Within HSE, Sn2Rh [I4/mcm] is found to have a density of states N(E) averaged over approximately EF ± 0.2 eV of 0.323 states/eV per atom.

Within GGA-PBEsol, AlB2-type ZrB2 ((10-10) in-plane biaxial strain of +1%) is found to have a density of states N(E) averaged over approximately EF ± 0.2 eV of 0.102 states/eV per atom, a strain energy of 3.833 meV/atom and an average in-plane stress (tensile positive) of 5.968 GPa.

Within optB88-vdW, FeLaSi3 [I4mm] is found to have a density of states N(E) averaged over approximately EF ± 0.2 eV of 0.466 states/eV per atom.

Ga2Nb5C3 [R-3m] was studied in GGA-PBEsol, where its density of states N(E) averaged over approximately EF ± 0.2 eV equals 0.330 states/eV per atom.

Mn2AgSnSe4 [I-42m] was studied in DFT-LDA, where its density of states N(E) averaged over approximately EF ± 0.2 eV equals 0.569 states/eV per atom and its largest local spin magnetic moment μ_spin equals 4.296 Bohr magnetons.

Ga2La [P6/mmm] (-1% strain applied along the [1-100] axis) was studied in MS2, where its density of states N(E) averaged over approximately EF ± 0.2 eV equals 0.535 states/eV per atom, its mean carrier speed at the Fermi energy equals 4.810 10⁵ m/s, its strain energy equals 1.207 meV/atom and its uniaxial stress (tension positive) equals -1.530 GPa.

Cu5Au2Ni [Pmmm] (lattice parameters set to NiZn2Cu5 values) was studied in r²SCAN, where its density of states N(E) averaged over approximately EF ± 0.2 eV equals 0.356 states/eV per atom.

Within DFT-LDA, AlAgMg6 [I4/mmm] is found to have a density of states N(E) averaged over approximately EF ± 0.2 eV of 0.361 states/eV per atom.